| formula | space group | method | bulk modulus B [GPa] |
|---|---|---|---|
| Pd7Cu | Fm-3m | DFT-PBEsol | 200 |